Calculations on bct Sn (space group I4/mmm) with r²SCAN yield a conventional cell volume (2 atoms) of 54.18 Å³ and a volume per atom of 27.09 Å³. Calculations on PbTe (space group P63/mmc) with rev-vdW-DF2 yield a conventional cell volume of 146.4 Å³ and a number of atoms in the cell of 4.